First-principles data

r2SCAN predicts that Cu2B2SeS3 [No. 5] (remark: signs depend on the cell's orientation) has a SHG coefficient d23 of -8.13 pm/V, a SHG coefficient d14 of -7.54 pm/V, a SHG coefficient d16 of 4.51 pm/V and a SHG coefficient d22 of -4.26 pm/V.

HSE06+D3(BJ) predicts that ReTiMoS6 [No. 156] (remark: doubtful: the cell isn't fully relaxed) has a total magnetic moment per atom of 0.06 μB per atom.

HSE06 gives KHgRu2O8 [No. 2] a calculated bandgap of 0.38 eV.

r²SCAN+U shifted to the HSE06 gap predicts that SrFe2(SO3)4 [No. 10] has a refractive index n at 45° from [100] (λ = 589 nm) of 1.91, a refractive index at 589 nm at 43° to the c axis of 1.94 and a refractive index for 589 nm light polarised at an angle of 6° to the b-axis of 1.96.

r²SCAN+rVV10 predicts that C8H18O12U [No. 2] has a shear modulus of 8.8 GPa, a Young's modulus E of 22.5 GPa, a Poisson's ratio of 0.28, a theoretical density of 2.52 g/cc, a bulk modulus B of 15.2 GPa and an elastic anisotropy (universal index) of 1.8.

r2SCAN gives Ta2Ni2Ga [No. 65] a free-carrier plasma energy without interband screening of 4.66 eV, an unscreened plasma energy (minimum over polarisation directions) of 3.04 eV, a lowest volume plasmon energy Ep of 17.47 eV, a solar absorptance αs (opaque) of 42 %, a visible transmittance T_vis at a film thickness of 10 nm of 21 % and a spectral extent of optical hyperbolicity of 0.00 eV.

a learned potential, on a structure that the potential relaxed and DFT didn't predicts that Ta4NiH5 [No. 66] has a V_MLIP (MLIP-relaxed geometry, not DFT-relaxed) of 9.28 A^3/atom, a formation energy from a machine-learning potential on its own relaxed structure without DFT relaxation of -0.117 eV/atom and an energy relative to competing phases from a machine-learning potential, on a geometry optimized with the potential but not with DFT of 74 meV per atom.

r2SCAN predicts that CuGa3P2Se2 [No. 115] (at 600 kelvin) has a lattice thermal conductivity of 4.7 W m⁻¹ K⁻¹, an isotopically pure κph of 4.7 W m⁻¹ K⁻¹, a lattice thermal conductivity at a grain size of 100 nm of 2.6 W m⁻¹ K⁻¹, a lattice contribution to the thermal diffusivity of 2.4 mm²/s, a volumetric heat capacity at constant volume of 1.92 MJ/(m³ K) and a heat-capacity-weighted anharmonic linewidth-to-frequency ratio in percent of 3.2.

r2SCAN gives Mn3Al2B2(010) [No. 65] (a half layer of Mn termination above Al) an out-of-plane displacement of outer manganese atoms (positive away from the slab centre) of 0.05 Å.

r2SCAN predicts that BaMg2Ag4Al [No. 166] has a (ρλ)_max (worst transport axis) of 21.1 ×10⁻¹⁶ Ω m².

r2SCAN predicts that Zr4AuGaN2 [P-6m2] has a volume per atom of 16.3 A^3/atom.

r2SCAN gives Ho2Ni2Pb [No. 65] an electron-phonon coupling strength of 0.40, a relative contribution of the three lowest phonon branches to λ of 37 %, a superconducting critical temperature Tc in the absence of 4f moments of 0.19 K, an anisotropic superconducting Tc neglecting 4f magnetic moments of 0.24 K, a superconducting transition temperature from the McMillan equation without 4f moments of 0.23 K and an Allen–Dynes Tc neglecting 4f magnetic moments of 0.23 K.

r2SCAN predicts that MoNi2Si2 [P4/mbm] has a cell parameter a of 6.733 Å and a c of 2.611 Å.

r2SCAN predicts that Au4AgIn [No. 12] has a volume per atom of 18.1 A^3/atom.

r2SCAN gives Cu2C3S3 [No. 2] (at 300 kelvin) a median mean free path (MFP) of heat-conducting phonons of 3.7 nm, a median speed of heat-carrying phonons of 2.4 km/s and a τ_median of heat-conducting phonons of 1.7 ps.

r2SCAN predicts that PtGeTe [No. 198] has a total magnetic moment per atom of 0.00 μB per atom.

r2SCAN gives Rb3K(TeO3)2 [No. 164] a me* in the ab plane of 1.0 m_0 and an electron m* (∥ c) of 2.6 m_0.

r2SCAN gives Tb3Ir4Ge13 [No. 223] a formation energy from the elements of -0.52 eV/atom.

HSE06 predicts that (110)-oriented PtSi contact on (111)-oriented silicon, with antimony substituted for silicon at the interface (1.3×10¹⁴ atoms/cm²) (remark: an idealized interface; the same calculation in r2SCAN failed its lab check) has an interfacial segregation energy (Si bulk reference) of -1.18 eV, an E_seg (relative to bulk PtSi) of -1.53 eV, an energy to move the dopant from the silicon interior to the PtSi interior of 0.34 eV and a ΔΦBn (doped − undoped) of -0.10 eV.

r2SCAN gives glassy Fe63Zr15B22 (at.%) (remark: a learned potential made the glass; this method failed its lab check) a lattice thermal conductivity κL at 300 K of 0.74 W m⁻¹ K⁻¹.

LAK predicts that Ca4Cd3HgGe4 [No. 121] has an electronic density of states near the Fermi level (within about 0.4 eV) of 0.191 states/eV per atom.

HSE06 gives a complex of an O vacancy and an O vacancy in sinoite (Si2N2O) a metastable transition level ε(2+/3+) measured from the VBM of 0.02 eV, a metastable transition level ε(2+/3+) measured down from the CBM of 6.59 eV, a metastable transition level ε(1+/2+) measured from the VBM of 1.63 eV, a metastable transition level ε(1+/2+) measured down from the CBM of 4.98 eV, a metastable transition level ε(0/1+) measured from the VBM of 0.95 eV and a metastable transition level ε(0/1+) measured down from the CBM of 5.66 eV.

r²SCAN+rVV10 predicts that Rb2K2BeP2 [No. 166] has a me* in the ab plane of 0.33 m_0 and an electron m* (∥ c) of 0.34 m_0.

r²SCAN+rVV10 gives P42/mnm GeO2(100) on Pnma SnS(100) an interfacial work of separation of 0.37 J m⁻², a d_min (film–substrate) of 2.87 Å and a dipole potential step across the interface of 1.25 eV.